Formula & Symmetry & Theory & Mean Bader effective charge QB of La [e] & Mean net Bader charge per curium atom [e] & Mean Bader effective charge QB of O [e] & Mean Bader effective charge QB of Br [e] \\
\hline
tetragonal LaCmO2Br2 & P4mm & r2SCAN+rVV10 & 2.09 & 2.06 & -1.34 & -0.74 \\